DFT results

Sr2Ga3Ge4 [Cmce]; r2SCAN; unscreened intraband plasma energy: 3.92 eV; minimum unscreened plasma energy over polarizations: 2.53 eV; ħω of the lowest plasmon: 13.65 eV; plasmonic quality factor −ε1/ε2 at 633 nm: 0.31; solar absorptance of an opaque sample: 34 %; visible light transmission (VLT) through a 10 nm film: 18 %
Ca2AuIn8 [P4/mmm]; r2SCAN; unscreened intraband plasma energy: 5.67 eV; minimum unscreened plasma energy over polarizations: 4.91 eV; ħω of the lowest plasmon: 11.49 eV; plasmonic quality factor −ε1/ε2 at 633 nm: 1.1; solar absorptance of an opaque sample: 22 %; visible light transmission (VLT) through a 10 nm film: 20 %
Ni₂RhSn₄ [R3̄m, no. 166]; r2SCAN; unscreened intraband plasma energy: 5.90 eV; minimum unscreened plasma energy over polarizations: 4.20 eV; ħω of the lowest plasmon: 15.22 eV; solar absorptance of an opaque sample: 39 %; visible light transmission (VLT) through a 10 nm film: 24 %; hyperbolic bandwidth: 0.00 eV
Ir₂La₃Rh₇ [R3̄m, no. 166]; r2SCAN; unscreened intraband plasma energy: 3.29 eV; minimum unscreened plasma energy over polarizations: 3.00 eV; ħω of the lowest plasmon: 10.32 eV; plasmonic quality factor −ε1/ε2 at 633 nm: 0.33; solar absorptance of an opaque sample: 35 %; visible light transmission (VLT) through a 10 nm film: 17 %
BSe₃Te₄Y₈ [R3̄m, no. 166]; r2SCAN+rVV10; unscreened intraband plasma energy: 2.42 eV; minimum unscreened plasma energy over polarizations: 1.92 eV; ħω of the lowest plasmon: 16.22 eV; solar absorptance of an opaque sample: 59 %; visible light transmission (VLT) through a 10 nm film: 59 %; hyperbolic bandwidth: 0.00 eV
VW [P4/nmm, no. 129]; r2SCAN; unscreened intraband plasma energy: 7.18 eV; ħω of the lowest plasmon: 10.90 eV; plasmonic quality factor −ε1/ε2 at 633 nm: 0.01; solar absorptance of an opaque sample: 36 %; visible light transmission (VLT) through a 10 nm film: 18 %; hyperbolic bandwidth: 0.00 eV
TaRu [Cmmm]; r2SCAN; unscreened intraband plasma energy: 5.89 eV; minimum unscreened plasma energy over polarizations: 5.80 eV; ħω of the lowest plasmon: 16.29 eV; solar absorptance of an opaque sample: 42 %; visible light transmission (VLT) through a 10 nm film: 17 %; hyperbolic bandwidth: 0.00 eV
Cu₂MgPtSc₄ [R3̄m, no. 166]; r2SCAN; unscreened intraband plasma energy: 3.39 eV; minimum unscreened plasma energy over polarizations: 3.08 eV; ħω of the lowest plasmon: 12.93 eV; plasmonic quality factor −ε1/ε2 at 633 nm: 0.19; solar absorptance of an opaque sample: 42 %; visible light transmission (VLT) through a 10 nm film: 35 %
Ni₂Pt₆W [C2/m, no. 12]; r2SCAN; unscreened intraband plasma energy: 3.54 eV; minimum unscreened plasma energy over polarizations: 3.20 eV; plasmonic quality factor −ε1/ε2 at 633 nm: 0.34; solar absorptance of an opaque sample: 29 %; visible light transmission (VLT) through a 10 nm film: 12 %; hyperbolic bandwidth: 0.00 eV
AgLa₂Zn₂ [P4/mbm, no. 127]; r2SCAN; unscreened intraband plasma energy: 3.23 eV; minimum unscreened plasma energy over polarizations: 3.06 eV; ħω of the lowest plasmon: 11.87 eV; plasmonic quality factor −ε1/ε2 at 633 nm: 0.64; solar absorptance of an opaque sample: 31 %; visible light transmission (VLT) through a 10 nm film: 28 %
CuGe₂Pd₈ [Immm, no. 71]; r2SCAN; unscreened intraband plasma energy: 4.32 eV; minimum unscreened plasma energy over polarizations: 4.04 eV; plasmonic quality factor −ε1/ε2 at 633 nm: 0.45; solar absorptance of an opaque sample: 35 %; visible light transmission (VLT) through a 10 nm film: 25 %; hyperbolic bandwidth: 0.00 eV
Nb7P4 [C2/m]; r2SCAN; unscreened intraband plasma energy: 2.69 eV; minimum unscreened plasma energy over polarizations: 2.49 eV; ħω of the lowest plasmon: 21.71 eV; solar absorptance of an opaque sample: 39 %; visible light transmission (VLT) through a 10 nm film: 20 %; hyperbolic bandwidth: 0.00 eV